DFT results

When the (001) surface plane of ScGeO (P4/nmm) is calculated with DFT-PBEsol, the surface energy σ is 1.19 J/m².
When the (0001) surface plane of MoB3 (molybdenum triboride) (R-3m) (outermost layer a half-occupied layer of Mo, subsurface 3 B) is calculated with DFT (r2SCAN), the surface energy σ is 3.64 J/m².
When the (10-12) surface plane of ThFe4B (thorium iron boride) (P6/mmm) is calculated with DFT (r2SCAN), the surface energy σ is 2.20 J/m².
We ran r²SCAN+rVV10 on the (100) surface plane of BaMnCoP2 (barium manganese cobalt phosphide) (I-4m2) (5.7 Å slab) (remark: doubtful: it includes the strain energy of another functional's geometry) and found that its surface energy σ is 1.29 J/m².
We ran DFT (r2SCAN) on the (103) surface plane of NaAgIn2S4 (sodium silver indium sulfide) (Imma) (remark: perhaps lowered by a distortion) and found that its surface energy σ is 0.51 J/m².
We ran DFT (r2SCAN) on the (11-20) surface plane of β′-Mg9Si5 and found that its surface energy σ is 0.95 J/m².
We ran r²SCAN+D4 on the (010) surface plane of ordered Mg0.2Cd0.8Se (Cm) (4.3 Å slab) (remark: doubtful: it includes the strain energy of another functional's geometry) and found that its surface energy σ is 0.41 J/m².
We ran DFT (r2SCAN) on the (010) surface plane of La3Cu2Al3 intermetallic (Cmcm) (outermost layer La, subsurface 2 La) and found that its surface energy σ is 0.76 J/m².
We ran DFT (LDA) on the (110) surface plane of Ge3C2 (Imm2) (4.9 Å slab) (remark: doubtful: it includes the strain energy of another functional's geometry) and found that its surface energy σ is 1.97 J/m².
When the (100) surface of MgAuZn2 (I-4m2) (8.1 Å film) is calculated with rev-vdW-DF2 (remark: doubtful: it includes the strain energy of another functional's geometry), the surface energy σ is 1.03 J/m².
When the (010) surface of CoRhAs2 (P21/m) (5.3 Å film) is calculated with WC (remark: doubtful: it includes the strain energy of another functional's geometry), the surface energy σ is 1.42 J/m².
When the (110) surface plane of Ca3Ir4Ge4 (calcium iridium germanide) (I-43m) (outermost layer a half-occupied layer of Ca, subsurface Ge) is calculated with DFT (r2SCAN), the surface energy σ is 1.41 J/m².